According to DFT-r2SCAN, orthorhombic VPdPt (space group Fmm2) has a ρ_calc of 13.69 g cm⁻³, a nearest-neighbor distance averaged over all atoms of 2.675 Å, an a of 5.437 Å, a b-axis length of 7.570 Å and a lattice parameter c of 16.62 Å.

According to DFT-r2SCAN, KGe (space group P-43n) has a ρ_calc of 2.85 g cm⁻³, a decomposition energy ΔE_d (compound minus competing phases) of -218 meV per atom and an E_coh of 2.66 eV/atom. In the lab, it shows a density of 2.78 g/cm³ (cubic).

At the DFT-r2SCAN level, monoclinic Zr2TaTe6 (space group C2/m) shows a ρ_calc of 6.71 g cm⁻³, a decomposition energy ΔE_d (compound minus competing phases) of 29 meV per atom, an E_coh of 4.48 eV/atom and a density of states at the Fermi level of 0.40 per eV per atom.

According to DFT-r2SCAN, orthorhombic Li2AlF5 (space group Cmcm) has a ρ_calc of 2.63 g cm⁻³, a decomposition energy ΔE_d (compound minus competing phases) of 19 meV per atom and an E_coh of 4.92 eV/atom.

According to r²SCAN+D4, CuBi2Sb2 (space group R-3m) has a ρ_calc of 8.67 g cm⁻³, a decomposition energy ΔE_d (compound minus competing phases) of 143 meV per atom and a density of states at the Fermi level of 0.38 per eV per atom.

According to DFT-r2SCAN, tetragonal LaSc2GaN4 (space group I-42m) has a ρ_calc of 5.10 g cm⁻³ and an E_coh of 5.57 eV/atom.

According to r²SCAN+rVV10, amorphous Ta0.63Zr0.26La0.11O2.26 (remark: a learned potential made the glass) has a volumetric mass density of 7.178 g cm⁻³, an E-modulus of 110.161 GPa, an avg. CN of cations of 6.223, a mean bond distance of 2.096 Å and a per-atom formation energy of -3.274 eV/atom.

According to r²SCAN+U, orthorhombic MgFeVO4 (space group Imma) has a ρ_calc of 4.41 g cm⁻³ and a decomposition energy ΔE_d (compound minus competing phases) of -3 meV per atom.

At the DFT-r2SCAN level, amorphous Fe0.76Hf0.12B0.12 (remark: a learned potential made the glass) shows a density d of 8.86 g cm⁻³.

According to DFT-r2SCAN, orthorhombic Mg2NbO2F3 (space group Pmn2_1) has a ρ_calc of 4.13 g cm⁻³, a decomposition energy ΔE_d (compound minus competing phases) of 50 meV per atom and an E_coh of 5.58 eV/atom.

At the r²SCAN+rVV10 level, monoclinic Nb2MoTe4 (space group Cm) shows a ρ_calc of 7.56 g cm⁻³, a decomposition energy ΔE_d (compound minus competing phases) of 44 meV per atom, an E_coh of 4.65 eV/atom and a density of states at the Fermi level of 0.35 per eV per atom.

According to DFT-HSE06, LuY2N3 (space group Imm2) has a ρ_calc of 6.177 g cm⁻³, a nearest-neighbor distance averaged over all atoms of 2.238 Å, an a of 3.685 Å, a b-axis length of 11.06 Å, a lattice parameter c of 5.210 Å and an average Y-site bond length (4 nearest neighbors) of 2.271 Å.